Calculated properties

Task: estimate the PBEsol+DMFT at 600 K result for Mn2N3 (Cmc21) (double counting: following, bands: pbesol, kelvin: 600).
Answer: smaller of the magnetic-ion shares of the valence and conduction band edge states in DMFT, taken as 0 when no gap exists or a wide band sets it 0.00 % and DMFT lasting moment m averaged over the Mn sites 1.10 μ_B

Q: What does PET-OMAD-S (machine-learned potential) give for Ag$_{5}$Mg$_{3}$ (C2/m)?
A: The K$_{0}$ is 77 GPa.